According to DFT (r2SCAN), tetragonal AgCu$_{2}$Al$_{2}$ [P4/mbm] has a unit-cell parameter a of 7.178 Å and a cell length c of 2.748 Å.